Calculated properties

crystal, functional, spin magnetic moment μ_S on the vanadium atom [μB]
orthorhombic VIr, BLYP, 0.00